DFT results

Ti3SnO8 (P2)
functional: QSGW with the vertex
vertex-corrected QSGW band gap: 4.66 eV
E_g^dir (QSGW + vertex): 4.82 eV

CaIrRuGe₂ (I-4m2, No. 119)
functional: PBEsol+DMFT
long-time d-shell moment in the paramagnet (maximum over sites): 0.084 μB
maximum equal-time d-shell moment: 1.425 μB
quasiparticle mass renormalization: 1.071

ordered Ba₀.₅Sr₀.₅F₂ (I4₁/amd, No. 141)
functional: DFT (r2SCAN)
average phonon frequency of the Ba atoms: 114 cm⁻¹
average phonon frequency of the Sr atoms: 140 cm⁻¹
average phonon frequency of the F atoms: 232 cm⁻¹

Ni₄SeO₃ (I-42m, No. 121)
functional: HISS
remark: doubtful
calculated E_g: 3.12 eV

In₂TeO₆ (indium tellurate) (P321, No. 150), Sb(Te) center, site 1a: 0 0 0
functional: hybrid DFT (HSE06)
remark: further charges may be stable
(0/1−) level relative to the valence band maximum: 0.75 eV
(0/1−) level's depth below the conduction band minimum: 2.34 eV

ordered Hf₀.₈₇₅Zr₀.₁₂₅O₂ (P1, No. 1), Zrᵢ center
functional: hybrid DFT (HSE06)
remark: further charges may be stable
(4+/3+) level relative to the valence band maximum: 3.73 eV
(4+/3+) level's depth below the conduction band minimum: 2.18 eV
(3+/2+) level relative to the valence band maximum: 3.83 eV
(3+/2+) level's depth below the conduction band minimum: 2.07 eV
(2+/1+) level relative to the valence band maximum: 3.83 eV
(2+/1+) level's depth below the conduction band minimum: 2.07 eV

Cu₂SnS₃ (dicopper tin trisulfide) (Cc, No. 9), Hᵢ center, in the growth regime where the defect forms most readily
functional: r2SCAN with HSE06 band edges
remark: further charges may be stable
formation energy with the Fermi level at midgap: 1.29 eV

AlTaO₄ (aluminum tantalate) (Pbcn, No. 60), Al(Ta) center, in the growth regime where the defect forms most readily
functional: r2SCAN with HSE06 band edges
remark: further charges may be stable
charge-state 0 formation energy (E_F at the VB maximum): 3.64 eV
charge-state -1 formation energy (E_F at the VB maximum): 4.39 eV
charge-state -2 formation energy (E_F at the VB maximum): 6.16 eV

spinel zinc gallate
functional: DFT (r2SCAN)
elastic stiffness constant C33: 271 GPa
elastic stiffness constant C44: 119 GPa
elastic stiffness constant C66: 119 GPa

Sr3Pd7Al2 (C2/m), neutral Al-on-Sr antisite (16-fold site), 36-atom cell
functional: hybrid DFT (HSE06)
near-Fermi-level density of states (DOS, window half-width ≈ 0.4 eV): 0.315 states/eV per atom

Ti₄CN (P2₁/c, No. 14)
functional: phonons alone in r2SCAN, at 300 K
electron MFP at 300 K (r²SCAN, incl. SOC correction if any): 5.0 nm
phonon contribution to the electrical resistivity at 300 K at the r2SCAN level, with any spin-orbit coupling (SOC) correction included: 29.86 μΩ cm

ScCo₂B₆ (Immm, No. 71)
functional: DFT (r2SCAN)
mean atomic volume: 8.3 A^3/atom

Tb₅Ir₄Ge₁₀ (P4/mbm, No. 127)
functional: DFT (r2SCAN)
nearest-neighbour bond length d(Ir–Ge): 2.45 angstrom
nearest-neighbour Ge–Ge distance: 2.47 angstrom
nearest-neighbour bond length d(Tb–Ge): 2.92 angstrom

InₓGa₁₋ₓAs (x = 0.125)/Al₀.₀₆₂₅Ga₀.₉₃₇₅As₀.₇₅Sb₀.₂₅ interface, coherently strained to (001)-oriented GaAs
functional: HSE06 with spin–orbit coupling
conduction band offset (Al₀.₀₆₂₅Ga₀.₉₃₇₅As₀.₇₅Sb₀.₂₅ relative to In₀.₁₂₅Ga₀.₈₇₅As): 0.227 eV
valence band offset (In₀.₁₂₅Ga₀.₈₇₅As relative to Al₀.₀₆₂₅Ga₀.₉₃₇₅As₀.₇₅Sb₀.₂₅): -0.290 eV
calculated E_g(In₀.₁₂₅Ga₀.₈₇₅As): 1.09 eV
calculated E_g(Al₀.₀₆₂₅Ga₀.₉₃₇₅As₀.₇₅Sb₀.₂₅): 1.03 eV

clinocervantite (antimony tetroxide), T = 600 K
functional: DFT (r2SCAN)
lattice contribution to the thermal conductivity parallel to a: 5.2 W m⁻¹ K⁻¹
lattice thermal conductivity along the b axis: 4.3 W m⁻¹ K⁻¹
c-axis lattice thermal conductivity: 5.6 W m⁻¹ K⁻¹

WAl4 (Cm), Mo substituting for W (10-fold site), 1 in 6
functional: DFT (LDA)
remark: doubtful: it includes the strain energy of another functional's geometry
substitution energy E_sub: -0.50 eV

ScPd4 (Imma)
functional: DFT (r2SCAN)
lightness (L*): 81
CIE 1976 a* coordinate: 0.00
b*: 1
CIELAB chroma C*: 1

Hf2TaS2Se4 (P3m1), neutral Ta-on-Hf antisite (next to 3 S and 3 Se), 36-atom cell, from the pure elements
functional: rev-vdW-DF2
remark: doubtful: it includes the strain energy of another functional's geometry
formation energy: 1.90 eV

CaMg30CrO32 (P4/mmm)
functional: r2SCAN+U
m_h* along c: 12 m0

TiB (titanium monoboride) (Pnma, No. 62), boron diffusion via vacancies, path: the easiest
functional: r2SCAN on a learned potential's paths
migration barrier: 1.79 eV

MgZn₂Al₂ (I4/mmm, No. 139)
functional: DFT (r2SCAN)
reflectance at 450 nm: 77 %
reflectance at 550 nm: 68 %
reflectance at 633 nm: 70 %
reflectance at 650 nm: 69 %

ordered Mg₀.₂Cd₀.₈S (R3m, No. 160), under biaxial strain of -3.6% in the (11-20) plane, other dimensions fixed
functional: DFT-PBEsol
elastic strain energy: 28.31 meV per atom
⟨σ_∥⟩ (tension positive): -5.544 GPa

Ni₂GaO₄(110) surface (Fd-3m, No. 227), top layer half a plane of O, then half a plane of NiO and NiGaO₂
functional: DFT (r2SCAN)
local moment on the nickel atoms nearest the surface: 1.46 μB

wurtzite-stannite copper zinc silicon sulfide, V(Zn)⁰ center, Zn-rich conditions
functional: DFT (r2SCAN)
E_f (unrelaxed): 2.46 eV